DFT results

r²SCAN run on BaIn6Ga2 (P4/mmm, No. 123) finished: Ga 4s PDOS per atom integrated over occupied states = 1.2, normalized first moment of the occupied Ga 4s projected density of states about EF = -6.23 eV, Ga 4p PDOS per atom integrated over occupied states = 2.4, normalized first moment of the occupied Ga 4p projected density of states about EF = -2.89 eV
r²SCAN run on SnSiGe2 (P-4m2, No. 115), (001)-plane biaxial strain: -2.25%, cell clamped out of plane finished: nearest-neighbor distance averaged over all atoms = 2.446 Å, shortest Si–neighbor distance in the first coordination shell = 2.403 Å, longest Si bond length in the first coordination shell = 2.403 Å
r²SCAN run on Cs2U3RuO12 (R-3m) finished: me* = 3.40 m_e
r²SCAN run on CuGa2 (Fm-3m, No. 225) finished: color coordinate L* = 84, colour parameter a* = -7, CIE b* = -13, CIELAB chroma C* = 15
r2SCAN+U run on Co4Nb2O9 (P-3c1), at 600 K finished: cubic anharmonic force as a percentage of the harmonic force at classical thermal displacements = 24, percentage of the inverse lifetime of heat-carrying phonons due to four-phonon collisions = 15, Wigner coherence term as a percentage of total κL = 35
r²SCAN run on CuAl2CrTi2S8 (Cm, No. 8), temp. 300 K finished: lattice thermal conductivity κL in the a direction = 8.2 W/mK, lattice thermal conductivity along [010] = 8.2 W/mK, c-axis lattice thermal conductivity = 8.0 W/mK
r2SCAN+rVV10 with HSE06 band edges run on zinc-blende InP (F-43m), interstitial Cr, in the growth that favours it most (remark: further charges may be stable) finished: defect formation energy at the valence band maximum (q = +3) = 0.84 eV, defect formation energy at the valence band maximum (q = +2) = 0.62 eV, defect formation energy at the valence band maximum (q = +1) = 0.86 eV
MACE-MPA-0 (machine-learned potential) run on LaCu2AsP (Cmcm, No. 63) finished: heat of formation = -0.72 eV per atom
r²SCAN run on Ti6NiTe2 (P-62m, No. 189) finished: real permittivity ε′ at 633 nm = -1.0, absorptive part ε2 of the complex permittivity for 633 nm light = 21
DD-RSH-CAM run on Sr3P14 (P21/c, No. 14), substitutional Ge impurity at the P site (Ge_P), Wyckoff 4e, x = 0.38, y = 0.71, z = 0.73 finished: (+1/-1) level relative to the valence band maximum = 1.00 eV, (+1/-1) level's depth below the conduction band minimum = 1.75 eV
r²SCAN run on Sc6Ge2PSe3 (C2/m) (remark: metallic, and in good metals electrons carry most of the heat) finished: B/G ratio = 1.48, speed of longitudinal sound waves = 5.92 km s⁻¹, shear sound velocity = 3.53 km s⁻¹, vm = 3.90 km s⁻¹, Debye temperature θD = 425 K, minimum lattice contribution to the thermal conductivity = 0.96 W/mK
r2SCAN+rVV10 run on rhombohedral RbDyO2 (10-14)/cubic ZnTe (110) stack finished: work of separation = 0.467 J/m^2, minimum distance across the interface d_min = 1.89 Å, potential step due to the interface dipole = -1.86 eV
r²SCAN run on YZr4O9 (P1, No. 1), neutral O monovacancy (V_O) (site 9 of 9), relative to the pure elements, supercell of 28 atoms finished: ΔEf = 5.99 eV
r²SCAN run on Ti2Mo3Si3 (Ibam, No. 72) finished: resistivity–mean free path product along the worst axis = 26.9 ×10⁻¹⁶ Ω m²
r²SCAN run on PdPt3Zn4 (I4/mmm, No. 139) finished: reflectivity at 450 nm = 51 %, reflectivity at 550 nm = 57 %, reflectivity at 633 nm = 60 %, reflectivity at 650 nm = 61 %
PET-MAD-S 1.6 (machine-learned potential) run on ZrTaSn2S8 (C2/m, No. 12) finished: lowest zone-centre optic mode frequency (negative when imaginary) = 40.32 cm^-1